Calculated properties

With derived from diffusion Monte Carlo on cohesion (with LDA's fixed nodes) and from the RPA on formation and cohesion (on r²SCAN's orbitals), we obtain for NaCl-type calcium monotelluride a cohesive-energy deficit in the random-phase approximation (RPA) of 0.30 eV per atom.
With derived from diffusion Monte Carlo on cohesion (with LDA's fixed nodes) and from the RPA on formation and cohesion (on r²SCAN's orbitals), we obtain for NaTeF5 [Pnma] a cohesive-energy deficit in the random-phase approximation (RPA) of 0.09 eV per atom.
Calculations on B1 lithium hydride with derived from diffusion Monte Carlo on cohesion (with LDA's fixed nodes) and from the RPA on formation and cohesion (on r²SCAN's orbitals) yield a cohesive-energy deficit in the random-phase approximation (RPA) of 0.10 eV per atom.